DFT results

1. CsHg(SO4)2 in P-3: DFT (r2SCAN) site-projected magnetic moment of Hg 0.11 μB
2. BaNi4O8 in R-3m: r2SCAN+U largest local spin moment inside an integration sphere 1.67 μB
3. beta-YF3-type samarium fluoride: DFT (r2SCAN) max. phonon frequency 496 cm⁻¹, arithmetic mean of the phonon frequencies 258 cm⁻¹, first-moment Debye temperature 494 K, largest gap in the phonon spectrum 0 cm⁻¹, vibrational energy at 0 K 47.9 meV/atom, isochoric specific heat capacity (298 K) 0.417 kJ/(kg K)
4. Cu5Ti5Ta4NbO25 in P21: DFT (r2SCAN) theoretical density 5.37 g/cm³, formation energy ΔEcp relative to the most competing phases 44 meV/atom, crystal binding energy relative to isolated atoms 6.44 eV atom⁻¹
5. V6RuSi in Pm-3: DFT (r2SCAN) average V Bader charge 0.58 e, average Ru Bader charge -2.02 e, average Si Bader charge -1.45 e
6. CsGeB3O7 in Pna21: DFT (r2SCAN) (remark: signs depend on the cell's orientation) lattice-mediated part of the Pockels coefficient r33 -0.84 pm/V, lattice-mediated part of the Pockels coefficient r23 0.75 pm/V, lattice-mediated part of the Pockels coefficient r51 0.72 pm/V, lattice-mediated part of the Pockels coefficient r42 0.40 pm/V, lattice-mediated part of the Pockels coefficient r13 0.38 pm/V
7. gallium arsenide in P63/mmc: hybrid DFT (HSE06) (remark: doubtful: it includes the strain energy of another functional's geometry) total energy per atom referenced to the zinc-blende (B3) structure 454.6 meV/atom
8. CrCoRh in Cmcm: DFT (r2SCAN) average Cr Bader charge 0.77 e, average Co Bader charge 0.06 e, average Rh Bader charge -0.83 e
9. Y4PtZn3 in P4/mmm: DFT (r2SCAN) maximum ρλ over the transport axes 21.4 ×10⁻¹⁶ Ω m²
10. Mn(SO4)2·2H2O in P-1: r2SCAN+U+rVV10 occupation n_2p per O atom 4.9, oxygen 2p band centre (filled states only, valence band top at zero) -3.22 eV
11. BaSrMgSbAs in Cmc21, at 300 kelvin: r2SCAN+rVV10 frequency at 50% cumulative lattice thermal conductivity for 100 nm grains 51 cm⁻¹, frequency at 90% cumulative lattice thermal conductivity for 100 nm grains 105 cm⁻¹
12. corundum (aluminum oxide), Zr_Al-Ge_Al pair: PBE0 (remark: some electrons of Ge_Al–Zr_Al(-3) may be the host's own) pair binding energy (Ge_Al[2-] + Zr_Al[-] ⇌ (Ge_Al-Zr_Al)[3-], positive = bound) 1.25 eV
13. indium hydroxide in R-3: DFT (r2SCAN) average In Bader charge 2.03 e, average O Bader charge -1.29 e, average H Bader charge 0.61 e
14. MgCuPdAu in Pmmm: hybrid DFT (HSE06) lowest Γ-point phonon frequency excluding acoustic modes (imaginary reported as negative) 111.2 cm⁻¹
15. Cu2InAlTe4 in I-4, point defect V_Cu, direct coordinates 0 0.5 0.25, Wyckoff symbol 2c: hybrid DFT (HSE06) acceptor ionization energy (0/-) 0.05 eV, (0/-) thermodynamic transition level below the conduction band edge 1.50 eV
16. amorphous Ca0.7Y0.3O1.15 on 4H-SiC: dielectric-dependent PBE0 (remark: a learned potential made the glass) computed dielectric film band gap (Eg) 5.144 eV
17. FeZr6Cl14 in Cmce, at 600 K: r2SCAN+rVV10 frequency at 50% cumulative lattice thermal conductivity 27 cm⁻¹, frequency at 90% cumulative lattice thermal conductivity 58 cm⁻¹
18. hexagonal Al4SiC4: DFT (r2SCAN) theoretical density 3.03 g/cm³, formation energy ΔEcp relative to the most competing phases 51 meV/atom, crystal binding energy relative to isolated atoms 5.69 eV atom⁻¹ [experimental value: density 3.03 g/cm³ (hexagonal)]
19. Ba0.5Sr0.5Sn0.25Ge0.75O3/Ba0.5Pb0.5Sn0.25Ti0.75O3 heterostructure grown on Ba0.5Sr0.5Sn0.25Ge0.75O3(001): a dielectric-dependent hybrid + SOC valence band discontinuity ΔEv (positive if higher in the first layer) -0.540 eV, computed bandgap of the first layer 2.25 eV, computed bandgap of the second layer 2.94 eV
20. Sc3ZrCu4 in P4/mmm: DFT (r2SCAN) T_ord (mean field) 252 K, ΘCW 252 K, energy width of the spin-wave spectrum 323 meV
21. MgPd2Sb2 in Pmmn: DFT (r2SCAN) ΔEf -0.45 eV atom⁻¹
22. Ti2NbMo in C2/m: DFT (r2SCAN) unsigned quadrupole coupling constant (QCC) of Mo 2.15 MHz, highest nuclear quadrupole resonance frequency of molybdenum 0.576 MHz
23. MgMnUO6 in P42nm: r2SCAN+U energy above the ground-state hull 45 meV/atom, theoretical density 6.68 g/cm³
24. Rh6In3Sn2B2 in P-62m: DFT (r2SCAN) lightness (L*) 75, a* coordinate in CIELAB color space 1, colour coordinate b* 4, colour coordinate C* (CIELAB) 4
25. glassy CoGaB (atomic ratio Co:Ga:B = 85:5:10): DFT (r2SCAN) (remark: a learned potential made the glass; some cells are partly ordered) mass per unit volume 8.62 g/cm³
26. C20H38N2O8 in P-1: r2SCAN+rVV10 Bader volume averaged over C sites 7.4 Å^3, Bader volume averaged over H sites 6.1 Å^3, Bader volume averaged over O sites 14.3 Å^3, Bader volume averaged over N sites 10.8 Å^3
27. SnGeSi2 in I-42d, holes: r2SCAN + SOC (remark: The undoped crystal's own electrons and holes change the coefficient by 10 μV/K or more up to 10¹⁹ per cm³ at 900 K, and the second set's often at heavier doping and lower temperature too. Those values hang on the gap, and on giving electrons and holes the same relaxation time. r2SCAN usually makes a gap too narrow. HSE06 gives these bands a gap of 0.97 eV) thermoelectric power at 600 K and a carrier density of 1e+18 cm⁻³ 524 μV K⁻¹, thermoelectric power at 600 K and a carrier density of 1e+19 cm⁻³ 334 μV K⁻¹, thermoelectric power at 600 K and a carrier density of 1e+20 cm⁻³ 166 μV K⁻¹, thermoelectric power at 600 K and a carrier density of 1e+21 cm⁻³ 61 μV K⁻¹
28. La5Pd5Ag2 in C2/m: DFT (r2SCAN) occupation n_4d per Ag atom 9.7, normalized first moment of the occupied Ag 4d projected density of states about EF -5.37 eV
29. ZnAlAsSe in R3m, at 600 K: DFT (r2SCAN) κ_lat 8.1 W m⁻¹ K⁻¹, isotopically pure κph 8.2 W m⁻¹ K⁻¹, polycrystalline lattice thermal conductivity (100 nm grain size) 4.9 W m⁻¹ K⁻¹, lattice component of thermal diffusivity 4.6 mm²/s, CV 1.78 MJ/(m³ K), heat-capacity-weighted mean anharmonic linewidth relative to frequency (%) 1.8
30. Ga2SnTe in I-42d, conduction-band electrons: r2SCAN + SOC (remark: The undoped crystal's own electrons and holes change the coefficient by 10 μV/K or more up to 10¹⁸ per cm³ at 600 K and up to 10¹⁹ at 900 K, and the second set's often at heavier doping and lower temperature too. Those values hang on the gap, and on giving electrons and holes the same relaxation time. r2SCAN usually makes a gap too narrow. HSE06 gives these bands a gap of 0.56 eV) thermoelectric power at 600 K and a carrier density of 1e+18 cm⁻³ -200 μV K⁻¹, thermoelectric power at 600 K and a carrier density of 1e+19 cm⁻³ -186 μV K⁻¹, thermoelectric power at 600 K and a carrier density of 1e+20 cm⁻³ -148 μV K⁻¹
31. Pb2H2O2ClBr in P3m1: DFT (r2SCAN) directionally averaged hole effective mass (harmonic mean) 1.775 mₑ, 50th-percentile optical transition energy 6.473 eV
32. Li4UO5 in I4/m, holes: HSE06 + SOC thermoelectric power at 600 K and a carrier density of 1e+18 cm⁻³ 780 μV K⁻¹, thermoelectric power at 600 K and a carrier density of 1e+19 cm⁻³ 582 μV K⁻¹, thermoelectric power at 600 K and a carrier density of 1e+20 cm⁻³ 385 μV K⁻¹, thermoelectric power at 600 K and a carrier density of 1e+21 cm⁻³ 199 μV K⁻¹